{"formula": "monoclinic Y₆Ge₂As₃Te", "sg": "C2/m, monoclinic", "xc": "r²SCAN+rVV10", "formation energy [eV per atom]": -1.50}
{"formula": "LaMgIr", "sg": "Pnma", "xc": "r2SCAN", "quadrupole coupling size (Mg) [MHz]": 2.28, "highest NQR line (Mg) [MHz]": 0.651}